Task: estimate the r2SCAN+rVV10 result for a Cu(001) coating on Zr-terminated CaZrO3(010) (orthorhombic perovskite type) (remark: this method failed a lab check: a work of adhesion's change between two substrates).
Answer: work of separation 1.33 J/m², Wad (capped at 2γ_metal) 1.33 J/m² and wetting angle 110 degrees

Task: estimate the r2SCAN with HSE06 band edges result for Er on Ca's site in CaZn3O4 (space group Cm) (in the growth that favours it most).
Answer: ΔHf (EF = E_VBM + Eg/2) -1.12 eV

Q: What does r²SCAN give for Sc2Ga2Al (space group P4/mbm)?
A: The Fermi-level density of states is 0.54 per eV per atom.

Q: What does r2SCAN+rVV10 give for an IrO2(100)/Ru5Si3(010) stack?
A: The work of separation is 3.29 J/m², the shortest interatomic distance across the interface is 1.69 angstrom and the contact potential difference is 1.70 eV.

Q: What does r²SCAN give for O(i) diffusion in Si (neutral) (remark: At the highest saddle the closed shell isn't the lowest electronic state)?
A: The migration barrier in all three dimensions is 2.62 eV.

Task: estimate the r²SCAN result for FeRh6Ir (space group P4/mmm).
Answer: unsigned on-site spin magnetic moment (Fe, w/ SOC) 3.37 μ_B

Q: What does PBEsol give for LaAu4Cd3 (space group P4/mmm)?
A: The average volume per atom is 23 Å^3/atom.

Task: estimate the r²SCAN result for the interface between CaAg and ZnS(001).
Answer: energy per unit interface area -2.32 J/m²

Q: What does HSE12 give for Sr2TaO4 (space group I4/mmm) (at 2 GPa)?
A: The average volume per atom is 14 Å^3/atom.

Q: What does r²SCAN give for SrMgP3O2N5 (space group P21/c)?
A: The convex hull distance ΔE_hull is 0.0 meV per atom, the cohesive energy of the solid is 5.17 eV/atom and the crystal density is 3.61 g/cm^3.

Task: estimate the r2SCAN+rVV10 result for Sb10Se3 (space group R-3m) (remark: metallic, and in good metals electrons carry most of the heat).
Answer: Pugh ratio (K/G) 1.55, longitudinal speed of sound 3.38 km s⁻¹, shear wave velocity 1.99 km s⁻¹, average speed of sound 2.20 km s⁻¹, Debye temp. 213 K and minimum lattice thermal conductivity 0.43 W/m-K

Task: estimate the r2SCAN with HSE06 band edges result for the S(i) defect in Cu2SiS3 (space group Cmc21) (in the growth that favours it most) (remark: further charges may be stable).
Answer: ΔHf (EF = E_VBM + Eg/2) 2.97 eV